Calculated properties

| Crystal | Space group | System | Functional | Remark | Maximum zone-center phonon frequency (no LO-TO splitting) [1/cm] |
|---|---|---|---|---|---|
| Sn2Ta | Fddd | - | r²SCAN | without LO-TO splitting | 208 |
| ordered In0.5Al0.5As0.25Sb0.75 | P-4m2 | - | GGA-PBEsol | without LO-TO splitting | 326 |
| Ca2HoTaO6 | P21/c | - | r²SCAN | without LO-TO splitting | 794 |
| AgAuScY | P4mm | - | GGA-PBEsol | without LO-TO splitting | 206 |
| SrCaCdAsSb | Cmc21 | - | r²SCAN | without LO-TO splitting | 217 |
| Ga2Au2ScCa | P-3m1 | under 2 GPa pressure | HSE | without LO-TO splitting | 232 |
| ordered Sn0.125Ge0.125Si0.75 | P3m1 | - | r²SCAN | without LO-TO splitting | 488 |
| zinc-blende MgSe | F-43m | -1.2% biaxial strain in the (001) plane | GGA-PBEsol | without LO-TO splitting | 278 |
| Pb2Se3 | R-3m | - | rVV10 | without LO-TO splitting | 139 |
| Ga2AgLiS4 | I-42m | biaxially strained by +2.4% in the (001) plane | HISS | without LO-TO splitting | 388 |
| TiCdCu2S4 | I-42m | - | PET-MAD-S 1.6 (machine-learned potential) | without LO-TO splitting | 399 |
| Pd2CuSn4 | R-3m | - | HSE | without LO-TO splitting | 210 |